Calculated properties

Task: estimate the MACE-MPA-0 (machine-learned potential) result for Mg5CuNi2O8 (P4/mmm).
Answer: elastic stiffness constant C44 109.8 GPa, Poisson's ratio (Hill) 0.249, polycrystalline P-wave velocity 7.964 km s⁻¹, transverse sound velocity vt of the polycrystalline aggregate 4.602 km s⁻¹ and Debye temperature from elastic constants 715.2 K

Task: estimate the HSE06 result for PaO2I (Cmcm).
Answer: calculated Eg (direct) 2.80 eV, calculated band gap including spin-orbit coupling 2.54 eV and calculated spin-orbit-corrected direct band-gap energy 2.58 eV

In experiments on unstrained Si3N4 (γ, spinel, Fd-3m), the band gap is 5.05 eV (direct).
Task: estimate the SG4 result for β-silicon nitride (under uniaxial strain of +2% in the [0001] direction, other dimensions fixed).
Answer: calculated smallest valence-to-conduction band gap at the same k-point 4.113 eV

Q: What does r²SCAN give for YZn2In (Pmma)?
A: The distance between nearest zinc atoms is 2.58 angstrom, the shortest Zn–In distance is 2.84 angstrom and the shortest Y–Zn distance is 2.97 angstrom.